Computed values

Calculations on CH5S in No. 9 with r²SCAN+rVV10 yield a C-site Vzz of 0.05 ×10²¹ V/m², a quadrupole asymmetry parameter for carbon of 0.36, a S-site Vzz of -25.5 ×10²¹ V/m², a quadrupole asymmetry parameter for sulfur of 0.50, an absolute value of the nuclear quadrupole coupling constant of sulfur of 42.7 MHz and a S NQR frequency ν_NQR (highest line) of 22.3 MHz.
With r2SCAN, we obtain for the D023-ZrGa3 (114) surface in No. 139 (ZrGa3-terminated, with ZrGa3 beneath) a work function φ of 4.17 eV.
Calculations on Na2BaAl4Si4O16 in No. 45 with r²SCAN shifted to the HSE06 gap yield a direct absorption onset at α = 1 μm⁻¹ of 7.54 eV, a calculated E_onset − Eg of 0.88 eV, a direct absorption onset at α = 10 μm⁻¹ of 8.19 eV, a direct absorption coefficient at 589 nm of 0.00 per μm and a limiting efficiency of a 0.5-micrometre-thick solar cell based on the direct absorption spectrum of 0.0 %.
With r²SCAN with HSE06's shift, we obtain for amorphous Ge35S39Sb26 (remark: a learned potential made the glass; this method failed a lab check: Tauc gap, between like materials) a calculated Tauc bandgap Eg of 0.668 eV.
Calculations on murdochite-type Mg6MnO8 with r²SCAN+U yield a G-modulus of 114 GPa, a tensile modulus of 274 GPa, a transverse contraction ratio of 0.20, a mass density of 3.73 g/cm³, a hydrostatic bulk modulus of 152 GPa and an A^U of 0.08.
With r2SCAN, we obtain for full-Heusler Ru2TaAl an ε′(633 nm) of 25 and a dielectric loss factor ε″ at 633 nm wavelength of 20.
With PET-OMat-S (machine-learned potential), we obtain for La3Ru2Sn3 in No. 12 an E_f of -0.61 eV atom⁻¹.
With r2SCAN, we obtain for Zr3Ga7 in No. 12 a CIELAB lightness L* of 79, a CIELAB a* (+ red, − green) of -1, a b* (CIELAB color) of 0.00 and a C* value in CIELAB color space of 1.
Calculations on Ti2Pt2GeSi in No. 160 (biaxially strained by -1% in the (0001) plane) with r2SCAN yield a strain energy of 3.559 meV atom⁻¹ and a direction-averaged in-plane stress σip (positive for tension) of -3.356 GPa.
With r2SCAN, we obtain for AgFeS2 in I-42d an Ag RMS displacement per axis at 298 K of 0.172 Å, a Fe RMS displacement per axis at 298 K of 0.113 Å and a S RMS displacement per axis at 298 K of 0.125 Å.
Calculations on a vacancy on the Ge sublattice in zinc-blende Ge0.5Si0.5 in No. 216 (growth conditions giving the lowest defect formation energy) with r²SCAN with HSE06 band edges yield a formation energy with the Fermi level at midgap of 3.18 eV.
With PBEsol, we obtain for Li3TaSSe3 in No. 160 a lowest q = 0 optical phonon frequency ν_opt (minus sign if imaginary) of 51.01 1/cm, an average electronic part of the relative permittivity of 3.371, an average lattice thermal conductivity at 300 K of 1.381 W/mK, a phonon thermal conductivity perpendicular to the c-axis at 300 K of 1.265 W/mK, a c-axis κ_lat at 300 K of 1.613 W/mK and an isotropic average of the lattice thermal conductivity tensor at 300 K in the absence of isotopic disorder of 1.386 W/mK.
With HSE06, we obtain for C on O's site in amorphous Y2O3 (mean over sites) (remark: this method failed its lab check; a learned potential made the glass) a charge-state transition level (0/−2) referenced to the VBM of 3.56 eV, a charge-state transition level (0/−2) under the CBM of 1.64 eV, a charge-state transition level (+1/−2) referenced to the VBM of 3.52 eV and a charge-state transition level (+1/−2) under the CBM of 1.67 eV.
Calculations on rutile-type chromium dioxide with HSE12 (remark: not the ground state) yield a net magnetization of 0.00 μ_B/atom. In experiments on it, the saturation moment per atom is 0.69 μB (rutile).
With r2SCAN, we obtain for Y2SnS in No. 166 an E_f of -1.50 eV atom⁻¹.
Calculations on BaMgPdAu in R3m with r2SCAN yield an Im ε_inter at ħω = 0.5 eV of 44, an Im ε_inter at ħω = 0.75 eV of 44, an Im ε_inter at ħω = 1 eV of 31, an Im ε_inter at ħω = 1.25 eV of 22, an Im ε_inter at ħω = 1.5 eV of 16 and an Im ε_inter at ħω = 2 eV of 9.6.